We ran vdW-DF3-opt2 on AlGeTe in R-3m and found that its conventional cell volume (hexagonal axes, Z = 6) is 508.7 Å³.

We ran r2SCAN+D3(BJ) on Ge2H8NO2P in P2_1/c and found that its conventional cell volume is 659.3 Å³ and its number of formula units Z is 4.